Calculated properties

| Formula | Space group | Functional | Result |
|---|---|---|---|
| CdHg$_3$S$_2$Te$_2$ | R3m | HISS | conventional cell volume (hexagonal axes) 716.3 Å³; number of formula units Z 3 |
| CsTlI2 | R3m | PET-MAD-S 1.6 (machine-learned potential) | conventional cell volume (hexagonal axes) 602.3 Å³; number of formula units Z 3; volume per atom 50.20 Å³ |
| Ba3SrIn4O10 | P1 | SevenNet-0 (machine-learned potential) | conventional cell volume 312.3 Å³; number of formula units Z 1; volume per atom 17.35 Å³ |
| NaBaLaBr$_6$ | P3 | r²SCAN | conventional cell volume 277.1 Å³; number of formula units Z 1; volume per atom 30.78 Å³ |